Computed values

LaPtZn2Al in Imm2; DFT (r2SCAN); C44 45.4 GPa; C55 41.5 GPa; C66 15.6 GPa
Sc8CAs3S3 in R-3m; DFT (r2SCAN); C11 162 GPa; C12 42.5 GPa; C13 55.9 GPa; C33 159 GPa; C44 73.6 GPa; C14 -15.1 GPa
orthorhombic AuRh2Mg3 in Cmmm, orthorhombic; DFT (r2SCAN); C11 209 GPa; C12 66.5 GPa; C13 85.9 GPa; C22 206 GPa; C23 88.3 GPa; C33 171 GPa
Ta2Co3Ru3 in Pmmm; DFT (r2SCAN); C44 155 GPa; C55 171 GPa; C66 173 GPa